## HfZrCuAgSn<sub>4</sub> in Pmm2
MACE-MPA-0 (machine-learned potential) results
cell volume V: 167.2 Å³
number of atoms in the cell: 8

## Ho4In2O9 in Cmc21
HSE06 results
cell volume (Z = 4): 843.6 Å³
volume per atom: 14.06 Å³

## CsCu<sub>2</sub>I<sub>3</sub> in Cmcm
r2SCAN-L results
unit-cell volume (24 atoms): 854.4 Å³

## In3Hf4Ta3O20 in P21
r2SCANh results
unit-cell volume (60 atoms): 684.6 Å³

## CoGa3 in P42/mnm
HSEsol results
unit cell volume: 236.5 Å³
number of formula units Z: 4

## Ag<sub>2</sub>CuAl in P4/mmm
vdW-DF-cx results
unit cell volume (4 atoms): 60.63 Å³
volume per atom: 15.16 Å³

## tetragonal rutile SnO<sub>2</sub>
r2SCAN+rVV10 results
unit-cell volume (6 atoms): 72.00 Å³

## hexagonal MoP
SevenNet-l3i5 (machine-learned potential) results
conventional cell volume: 29.20 Å³
number of formula units Z: 1
volume per atom: 14.60 Å³

## TeO<sub>2</sub>F<sub>2</sub> in P2<sub>1</sub>/c
r2SCAN results
unit cell volume: 129.2 Å³
number of formula units Z: 2

## Pd<sub>7</sub>Pb in Fm-3m
mBEEF results
conventional cell volume (Z = 4): 500.7 Å³

## LuIn<sub>3</sub> in Pm-3m
r2SCAN results
unit cell volume (4 atoms): 94.84 Å³

## Pt
r2SCAN results
cell volume V (4 atoms): 61.16 Å³
volume per atom: 15.29 Å³

## Ca2AgTaO6 in P21/m
r2SCAN results
conventional cell volume (20 atoms): 257.6 Å³
volume per atom: 12.88 Å³

## BiSbSSeTe in Pm
HSE06+D3 results
unit cell volume: 292.6 Å³
number of formula units Z: 2

## RhClBr<sub>2</sub> in C2/m
SCAN+rVV10 results
unit cell volume: 394.9 Å³
number of atoms in the cell: 16

## ordered Ga<sub>0.2</sub>Al<sub>0.8</sub>Sb in Imm2
r2SCAN results
cell volume: 586.8 Å³
number of atoms in the cell: 20

## MgGaAlSe<sub>2</sub>TeS in P1
PBEsol results
unit-cell volume: 180.7 Å³
number of formula units Z: 1
volume per atom: 25.82 Å³

## ScGaO<sub>3</sub> in Pm-3m
revPBE results
unit cell volume (Z = 1): 68.90 Å³

## Ag<sub>2</sub>In<sub>2</sub>Sn in Cm
PBEsol results
unit cell volume: 214.2 Å³
number of formula units Z: 2

## ordered Sr<sub>0.5</sub>Ca<sub>1.5</sub>AuSb in P-4m2
HSE06 results
unit cell volume: 221.1 Å³
number of atoms in the cell: 8
volume per atom: 27.64 Å³

## CoNi<sub>3</sub>Si<sub>8</sub> in Imma
LDA results
unit cell volume (48 atoms): 601.2 Å³

## MgZn<sub>2</sub>Al<sub>3</sub> in Cmmm
HSE06 results
volume of the conventional unit cell (Z = 2): 202.7 Å³

## Ni<sub>2</sub>ZrGe in Cmcm
r2SCAN results
cell volume: 227.8 Å³
number of formula units Z: 4
volume per atom: 14.24 Å³

## MnTaN2 in Cmcm
r2SCAN+rVV10 results
unit cell volume (Z = 4): 164.3 Å³